compound & symmetry & theory & result \\
\hline
Au$_5$Sb$_4$ & I4/m, no. 87 & r2SCAN+rVV10 & interband ε$_2$ at 3 eV 12; interband ε$_2$ at 5 eV 5.2 \\
Mg$_2$Ir$_3$Sn$_2$ & R-3m, no. 166 & DFT-r2SCAN & interband ε$_2$ at 3 eV 8.6; interband ε$_2$ at 5 eV 6.9 \\
Ca$_2$Rh$_4$InSb$_3$ & P-4m2, no. 115 & DFT-r2SCAN & interband ε$_2$ at 3 eV 7.0; interband ε$_2$ at 5 eV 6.2 \\
Y$_2$RuGa$_3$ & P6$_3$/mmc, no. 194 & DFT-r2SCAN & interband ε$_2$ at 0.5 eV 26; interband ε$_2$ at 0.75 eV 21; interband ε$_2$ at 1 eV 42; interband ε$_2$ at 1.25 eV 39; interband ε$_2$ at 1.5 eV 24; interband ε$_2$ at 2 eV 19 \\
Sc$_3$Pd$_2$Zn$_9$ & Immm, no. 71 & DFT-r2SCAN & interband ε$_2$ at 0.5 eV 84; interband ε$_2$ at 0.75 eV 58; interband ε$_2$ at 1 eV 51; interband ε$_2$ at 1.25 eV 36; interband ε$_2$ at 1.5 eV 25; interband ε$_2$ at 2 eV 16 \\
CaYPt4In2 & P-6m2 & DFT-r2SCAN & interband ε$_2$ at 3 eV 9.0; interband ε$_2$ at 5 eV 6.0 \\
PuRhHg & Cmcm, no. 63 & DFT-r2SCAN & interband ε$_2$ at 0.5 eV 98; interband ε$_2$ at 0.75 eV 66; interband ε$_2$ at 1 eV 45; interband ε$_2$ at 1.25 eV 37; interband ε$_2$ at 1.5 eV 30; interband ε$_2$ at 2 eV 21 \\
ScRuSn$_2$ & I4/mmm, no. 139 & DFT-r2SCAN & interband ε$_2$ at 3 eV 17; interband ε$_2$ at 5 eV 7.2 \\